Simulation summary

Crystal & Space group & Case & Theory & Remark & Result \\
\hline
Y$_{6}$C$_{2}$TeS$_{3}$ & C2/m & - & r2SCAN & - & mean Bader basin volume (Y) 15.1 Å³; mean Bader basin volume (C) 22.2 Å³; mean Bader basin volume (Te) 34.4 Å³; mean Bader basin volume (S) 28.3 Å³ \\
ZnTiO$_{3}$ (zinc metatitanate) & Cmc2$_{1}$ & - & r2SCAN & - & Frohlich mass (hole) 2.1 m_e; Frohlich mass (electron) 4.0 m_e \\
Tb$_{4}$GaSbS$_{9}$ & Aea2 & - & revPBE+D3 & - & formation energy -1.70 eV/atom \\
CsGeP & P6$_{3}$mc & - & r²SCAN+rVV10 shifted to the HSE06 gap & - & refractive index at 589 nm (across c) 3.70; refractive index at 589 nm (along c) 3.17 \\
La$_{4}$Ge$_{2}$N & Cmce & - & r2SCAN & - & mean Bader charge (La) 1.45 e; mean Bader charge (Ge) -2.00 e; mean Bader charge (N) -1.81 e \\
YHfZr$_{2}$P$_{4}$ & P2/m & - & r2SCAN & - & elastic constant (C11) 230 GPa; elastic constant (C12) 65.7 GPa; elastic constant (C13) 93.7 GPa; elastic constant (C22) 228 GPa; elastic constant (C23) 94.2 GPa; elastic constant (C33) 201 GPa \\
Bi4Sb3Te & Pm & (001) surface, ending in Bi over 2 Sb and, on the other side, ending in Bi over SbTe & r²SCAN+rVV10 & - & mean surface energy 0.52 J/m²; mean tensile surface stress averaged over directions 0.5 N/m \\
La2In3Sn3 & Pmmm & - & r2SCAN & - & interband ε2 (3 eV) 10; interband ε2 (5 eV) 7.4 \\
GaO (gallium monoxide) & P4$_{1}$2$_{1}$2 & - & r2SCAN & - & volume 16.0 Å³/atom \\
BaLa$_{5}$Se$_{6}$ & C2/m & - & r²SCAN+rVV10 & - & unscreened plasma energy of free electrons 4.34 eV; least unscreened plasma energy over polarisations 4.14 eV; lowest plasmon 11.05 eV; sunlight absorbed by an opaque piece 49 %; daylight through a 10 nm film 71 %; width of hyperbolic range 0.00 eV \\
Yb2Ge & Pnma & - & r2SCAN & - & states at the Fermi level per eV per atom of its element (Yb 5d) 0.056; states at the Fermi level per eV per atom of its element (Yb 4f) 0.53; states at the Fermi level per eV per atom of its element (Ge 4s) 0.002; states at the Fermi level per eV per atom of its element (Ge 4p) 0.080 \\
MnSiN2 & P41212 & - & Boltzmann equation in r²SCAN & without scattering by spins & ratio of the best direction's lattice thermal conductivity to the worst's at 300 K by the Boltzmann equation in r2SCAN 1.24; lattice thermal conductivity in r2SCAN at 300 K in the worst direction 16.3 W/(m K); mean lattice thermal conductivity at 300 K by the Boltzmann equation in r2SCAN 17.63 W/(m K) \\
Cu$_{2}$Ga & R3m & - & r2SCAN & - & bulk modulus 138 GPa \\
Sc$_{3}$Tc & P6$_{3}$/mmc & - & r2SCAN & - & density 4.84 g/cm³; energy above competing phases 138 meV/atom; cohesive energy 4.63 eV/atom; states at Fermi level 0.63 per eV per atom \\
orthorhombic PtGe(101) on rhombohedral AlF$_{3}$(01$\bar{1}$2) & - & - & r²SCAN+rVV10 & - & shortest distance across 2.22 Å; interface dipole -0.06 eV \\
Ga$_{2}$Hf$_{5}$N$_{3}$ & R$\bar{3}$m & - & r2SCAN & - & electrons per atom (filled shells, N 2p) 4.1; band centre from the Fermi level (filled shells, N 2p) -5.78 eV \\